{"compound": "MnBO₃", "space_group": "C2/c", "system": "calculated at 300 K", "method": "r²SCAN+U", "third-order anharmonic force in classically sampled thermal configurations as a percent of the harmonic force": 13, "percentage share of four-phonon interactions in the scattering of heat-conducting phonons": 5, "tunnelling contribution as a percentage of thermal conductivity": 2}
{"compound": "Ni₅Ga₃–O-terminated diamond(111) interface", "method": "r²SCAN with HSE06 band edges", "remark": "this method failed its lab check", "ΦBn [eV]": 4.12, "ΦBp [eV]": 1.18}